We ran rVV10 on the cadmium tin selenide CdSnSe$_{2}$ (P4/mmm) and found that its density of states within about 0.2 eV of the Fermi level is 0.199 states/eV per atom and its mean Fermi velocity is 7.030 10⁵ m/s.